DFT results

When Ag3 Rb1 S2 (space group C2/m) is calculated with DFT-r2SCAN, the formation energy is -0.49 eV per atom. When ordered Y2Ga0.5Al0.5Si3 (space group P-6m2) is calculated with isotropic Eliashberg theory in r2SCAN, the superconducting temperature by isotropic Eliashberg theory is 7.4 K. When Ca1 Mg9 O10 (space group Pmmm) is calculated with DD-RSH-CAM, the calculated band gap is 8.06 eV. When PtGaSe (space group P21/c) is calculated with DFT-r2SCAN, the density is 10.13 g/cm³ and the cohesive energy is 4.32 eV/atom. We ran r2SCAN+D4 on Hf1 Nb1 S6 (space group Pm) and found that its calculated band gap is 0.64 eV. We ran DFT-PBEsol on Al1 As1 Ga1 N1 (space group Pmm2) and found that its density is 4.816 g/cm³, its mean distance to the nearest neighbour is 2.091 Å, its lattice constant a is 3.494 Å, its lattice constant b is 3.624 Å, its lattice constant c is 5.055 Å and its mean distance from the Al site to its 2 nearest neighbours is 1.959 Å. We ran DFT-r2SCAN on I2 Sn2 Te1 (space group P-3m1) and found that its static dielectric constant is 138.5. When KLiSe2 (space group P63/mmc) is calculated with GW (G₀W₀@PBEsol), the calculated smallest direct gap is 1.954 eV.